DFT results

Calculations on monoclinic BiSn5Se6 [P21/m, No. 11] with rev-vdW-DF2 yield a conventional cell volume (Z = 2) of 652.3 Å³.
With DFT (r2SCAN), we obtain for tetragonal BaAgSeF [P4/nmm, No. 129] a conventional cell volume (8 atoms) of 179.9 Å³.
With DFT (r2SCAN), we obtain for Sc2AuAl3 [R-3m] a conventional cell volume (hexagonal axes) of 321.7 Å³ and a number of atoms in the cell of 18.
With r2SCAN+U, we obtain for monoclinic rhodium orthovanadate [P2/c, No. 13] a conventional cell volume (12 atoms) of 118.6 Å³.
Calculations on ScMn2Ga4 [I4/mmm] with r2SCAN+rVV10 yield a conventional cell volume of 214.0 Å³ and a number of atoms in the cell of 14.
With DFT (r2SCAN), we obtain for orthorhombic Ca4Pt4CuAg [Pmmm, No. 47] a conventional cell volume (Z = 1) of 209.8 Å³.
Calculations on tetragonal Cd4ZnS5 [I-4m2, No. 119] with DFT-PBEsol yield a conventional cell volume of 470.2 Å³, a number of formula units Z of 2 and a volume per atom of 23.51 Å³.
With HSE06+D3, we obtain for rhombohedral cadmium dibromide [R-3m, No. 166] a conventional cell volume (hexagonal axes, Z = 6) of 505.1 Å³ and a volume per atom of 28.06 Å³.
Calculations on zinc-blende InAs [F-43m] with revPBE+D3(BJ) yield a conventional cell volume (Z = 4) of 227.0 Å³.
Calculations on tetragonal Sc2O2ICl [P4mm, No. 99] with r2SCAN+D4 yield a conventional cell volume of 112.0 Å³ and a number of formula units Z of 1.
Calculations on hexagonal dicalcium germanide [P63/mmc, No. 194] with DFT-PBE yield a conventional cell volume of 162.0 Å³, a number of atoms in the cell of 6 and a volume per atom of 27.01 Å³.
With SevenNet-0 (machine-learned potential), we obtain for tetragonal HfZr2Ag [P4/mmm, No. 123] (remark: doubtful: it relaxed to a cell whose proportions differ from the given one's by over 8%) a conventional cell volume of 87.70 Å³ and a number of formula units Z of 1.